- orthorhombic Zn₄TiZr (Pmmm): HSE06 conventional cell volume 97.62 Å³, number of formula units Z 1
- orthorhombic Co₂C (Pnnm): PET-OMat-S (machine-learned potential) conventional cell volume 54.79 Å³, number of formula units Z 2
- Cr2CCl2 (P63/mmc): r2SCAN+rVV10 conventional cell volume 148.3 Å³, number of atoms in the cell 10
- monoclinic PdTeI₂ (P2₁/m): r2SCAN+D3(BJ) (remark: doubtful: this method may have relaxed the cell to another structure than the given one) conventional cell volume 246.2 Å³, number of atoms in the cell 8
- monoclinic ZnPtCu₃ (C2/c): r²SCAN conventional cell volume (Z = 4) 254.0 Å³
- CuZn2GaTe4 (I-42m): optB88-vdW conventional cell volume 460.1 Å³, number of atoms in the cell 16
- α-Al2O3 (R-3c): r2SCAN0 conventional cell volume (hexagonal axes) 249.6 Å³, number of formula units Z 6
- monoclinic MnC₂H₃PO₆·2H₂O (P2₁/c): r2SCAN+U+rVV10 conventional cell volume 658.2 Å³, number of atoms in the cell 76
- rhombohedral Ca₄SiGe (R3̄m): PBEsol conventional cell volume (hexagonal axes) 538.6 Å³, number of formula units Z 3
- tetragonal ZnCuPd₂ (P4mm): r2SCAN+rVV10 (remark: doubtful: it relaxed to a cell whose proportions differ from the given one's by over 8%) conventional cell volume 53.78 Å³, number of formula units Z 1
- Sn3Ge3SeS3Te2 (Cm): PBEsol conventional cell volume 583.0 Å³, number of formula units Z 2, volume per atom 24.29 Å³
- trigonal In₃Se₂S (P3m1): r2SCAN+D3(BJ) conventional cell volume 341.5 Å³, number of atoms in the cell 12
- rhombohedral Ni₉Zr₂Sc (R3̄m): r²SCAN conventional cell volume (hexagonal axes, Z = 3) 456.5 Å³
- ZnMnP (P4/nmm): LDA (remark: doubtful: it relaxed to a cell whose proportions differ from the given one's by over 8%) conventional cell volume 75.37 Å³, number of atoms in the cell 6
- bcc Fe (Im3̄m): HSE06+D3 conventional cell volume 23.86 Å³, number of atoms in the cell 2
- trigonal Au₂InSb₃ (P3m1): r²SCAN conventional cell volume 358.6 Å³, number of formula units Z 2